{"compound": "RbMnBr₂F", "space_group": "P4/mmm", "method": "r2SCAN+U+rVV10", "volume of the unit cell [Å³]": 124.1, "number of atoms in the cell": 5}
{"compound": "ordered BeSnP₀.₅As₁.₅", "space_group": "C2", "method": "HSE06", "cell volume [Å³]": 342.7, "number of atoms in the cell": 16}